Simulation summary

SrSnP₂O₈ (space group C2/m, monoclinic)
functional: r²SCAN
remark: doubtful
hole effective mass mh* harmonically averaged over directions: 2.056 mₑ

BaPb₂O₃ (space group Immm, orthorhombic)
functional: r²SCAN
hole effective mass mh* harmonically averaged over directions: 0.400 mₑ

In₂Ga₂TeSe₂S (space group Pm, monoclinic)
functional: r²SCAN
hole effective mass mh* harmonically averaged over directions: 0.299 mₑ

Sn₂Cd₂ZnTe₅ (space group R3m, rhombohedral)
functional: r²SCAN+D3(BJ)-ATM
hole effective mass mh* harmonically averaged over directions: 0.427 mₑ